r2SCAN+D4 predicts that rhombohedral K2TlAsI6 in R3, No. 146 has a reciprocal of the direction-averaged inverse hole effective mass of 0.239 m_e. r2SCAN+rVV10 gives rhombohedral AgSbTeSe in R3m, No. 160 a heat of formation of -0.15 eV per atom. r2SCAN+U gives tetragonal NpPu4O10 in I4/m, No. 87 an onset of opposite-spin states below the top of the valence band of 1.44 eV and an E_CBM(opposite spin) − E_CBM of 0.97 eV. r2SCAN+rVV10 gives triclinic C17H11Cl2CuHgN5 in P-1, No. 2 a magnitude of the Cu spin magnetic moment with spin-orbit coupling of 0.63 μ_B. r2SCAN predicts that tetragonal BaAuAl2Si in I4mm, No. 107 has a closest Au–Al contact distance of 2.58 angstrom, a closest Au–Si contact distance of 2.67 angstrom and a closest Ba–Si contact distance of 3.33 angstrom. rVV10 predicts that C20H12I2N4O4 in Cc has a reciprocal of the direction-averaged inverse hole effective mass of 1.367 m_e, an isotropic shear modulus μ (Hill approximation) of 3.29 GPa, a Hill-averaged Young's modulus of 8.99 GPa and a Poisson's ratio (Voigt–Reuss–Hill average) of 0.367. r2SCAN gives ω-Zr an average linear thermal expansion coefficient at room temperature of 6.8 ppm/K, an average linear CTE (300–1000 K) of 7.1 ppm/K, a mean linear CTE at room temperature (full QHA) of 7.0 ppm/K, an electronic contribution to the thermal expansion coefficient of 0.1 ppm/K, a mode-averaged Grüneisen parameter ⟨γ⟩ at room temperature of 1.11 and a thermal pressure coefficient γ_V at room temperature of 2.0 MPa/K. Measurements on Zr (P63/mmc) find a linear thermal expansion coefficient of 5.85 10⁻⁶/K (298 K, commercial purity, typical value). Measurements on Zr (hexagonal, P63/mmc) find a Grüneisen parameter of 0.92. r2SCAN gives Ca5In4Ga in P4/mmm a C11 of 53.8 GPa, a C12 of 28.7 GPa, a C13 of 32.9 GPa, a C33 of 50.0 GPa, a C44 of 41.0 GPa and a C66 of 40.1 GPa. r2SCAN+rVV10 predicts that tetragonal AgIn5Te8 in P-42m, No. 111 (at 300 K) has a median speed of heat-carrying phonons along the highest-κ direction of 0.91 km/s and a κ-weighted median phonon lifetime for transport along the most conductive direction of 22 ps. r2SCAN gives Ni4BC in P4/mmm a volume of 9.1 A^3/atom. r2SCAN with hybrid band edges gives the amorphous Sc0.8Nb0.2O1.7–GaN interface (remark: a learned potential made the glass) a ΔE_v (barrier for holes) of 1.032 eV. r2SCAN+rVV10 with HSE06 band edges predicts that an In-site vacancy (V_In) in wurtzite InP in P6_3mc, No. 186 has an E(0/+) - E_VBM of 0.92 eV and an E_CBM - E(0/+) of 0.56 eV. r2SCAN gives Cu2ZrTeSe2 in C2/m an energy above the convex hull of 24 meV per atom, a cohesive energy of 4.27 eV per atom, a density ρ of 5.93 g/cm3 and a ΔE_f with SOC of -0.797 eV per atom. r2SCAN gives CaLaMgAl2Si3O12(OH) in P21/m (at 300 K) a lattice thermal conductivity κ_L in the a direction of 3.2 W/m-K, a phonon thermal conductivity along b of 3.9 W/m-K and a c-axis lattice thermal conductivity of 2.5 W/m-K. r2SCAN predicts that orthorhombic ZrCu2P2 in Cmcm, No. 63 has a plasma frequency of 3.88 eV, an RMS Fermi velocity of 5.61 ×10⁵ m/s, an electrical resistivity times electron MFP of 20.3 ×10⁻¹⁶ Ω m², a minimum plasma frequency of 2.43 eV, a ħω_p (max) of 4.84 eV and an electrical resistivity times electron mean free path (ρ·λ) for transport along the best axis of 13.2 ×10⁻¹⁶ Ω m². r2SCAN+rVV10 predicts that BaAg6Bi2 in P4/mmm has a compression modulus of 59 GPa. HSE06 predicts that hexagonal ZrNi2Al in P6_3/mmc, No. 194 has a heat of formation of -0.66 eV per atom. HSE06 gives monoclinic Y5ScN6 in C2/m, No. 12 a net magnetic moment μ of 0.00 μB per atom. r2SCAN predicts that the (001) surface of Be2PO3N in P21/m has a surface IP of 6.89 eV. HSE06 predicts that monoclinic Cs2Ni(SO4)2·6H2O in P2_1/c, No. 14 has a theoretical minimum direct band gap of 6.48 eV. HSE06 gives the P-O pair (P_Ge–O_i) in zinc-blende SiGe (an ordered alloy) a metastable E(0/+) - E_VBM of 1.08 eV, a metastable E_CBM - E(0/+) of 0.02 eV, a metastable E(-/0) - E_VBM of 0.79 eV and a metastable E_CBM - E(-/0) of 0.30 eV. r2SCAN gives trigonal Ti5Mo in P-3m1, No. 164 (on the lattice of V5Mo) an average DOS within approximately ±0.2 eV of the Fermi level of 1.464 states/eV per atom, a C11 of 199.0 GPa, a C12 of 299.8 GPa, a C13 of 221.5 GPa, a C33 of 289.4 GPa and a C44 of 24.34 GPa. r2SCAN gives Si(110) covered by GdSi, with Cl segregation an interface energy per unit area of 0.47 J/m². r2SCAN+U predicts that Na2Fe(CO3)(SO4) in P21/m has an electron density-of-states effective mass of 21 m_e, a CB effective density of states at room temperature of 2.4e+21 cm⁻³, a spacing of the two lowest conduction bands in the spin channel of the CBM of 0.00 eV, an effective hole mass for density of states calculations of 20 m_e, an effective density of states for holes at room temperature of 2.2e+21 cm⁻³ and a spacing between the uppermost valence band and the next one of like spin of 0.04 eV. r2SCAN+rVV10 gives triclinic C16H20CoN14 in P-1, No. 2 a net magnetic moment μ of 0.06 μB per atom. r2SCAN+rVV10 shifted to the HSE06 gap predicts that monoclinic C11H13N5 in C2/c, No. 15 has an absorption threshold for vertical transitions at α = 1 μm⁻¹ of 3.63 eV, a theoretical absorption edge offset above E_g of 0.21 eV, an absorption threshold for vertical transitions at α = 10 μm⁻¹ of 3.82 eV, a linear absorption coefficient (direct transitions, 589 nm) of 0.00 per μm and an ideal PCE at 0.5 μm absorber thickness (direct transitions only) of 0.9 %. PET-OMat-S+D3(BJ) (machine-learned potential) predicts that GeSe2 in Fdd2 (-1.2% biaxial strain in the (100) plane) has a ΔE vs. the undeformed cell of 1.100 meV per atom and a ⟨σ_∥⟩ (tension positive) of -0.522 GPa. PET-OMat-S (machine-learned potential) gives Ti2WNi in P4/mmm (remark: without LO-TO splitting) a highest Γ-point phonon frequency of 297 1/cm. r2SCAN+rVV10 predicts that monoclinic AgC2O2 in P2_1/c, No. 14 has a net magnetic moment μ of 0.00 μB per atom. r2SCAN+rVV10 predicts that cubic In8As7P in F-43m, No. 216 has an average atomic basin volume of indium from Bader analysis of 23.1 Å^3, an average atomic basin volume of arsenic from Bader analysis of 32.6 Å^3 and an average atomic basin volume of phosphorus from Bader analysis of 30.8 Å^3. r2SCAN predicts that cubic ScRu2Sn in Fm-3m, No. 225 has an unscreened Drude plasma frequency ħω_p of 3.91 eV, a lowest plasmon excitation energy of 14.31 eV, a fraction of incident sunlight absorbed by an opaque specimen of 50 %, a T_vis of a 10 nm film of 27 % and an average imaginary part of the interband relative permittivity (800–2500 nm) of 21. r2SCAN shifted to the HSE06 gap predicts that cubic Cu3VSe4 in P-43m, No. 215 has a refractive index extrapolated to infinite wavelength of 2.84, a high-frequency dielectric constant ε_∞ of 8.09, an optical constant n at 589 nm of 3.58, an absorption threshold for vertical transitions at α = 1 μm⁻¹ of 2.24 eV, a theoretical absorption edge offset above E_g of 0.51 eV and an absorption threshold for vertical transitions at α = 10 μm⁻¹ of 2.32 eV.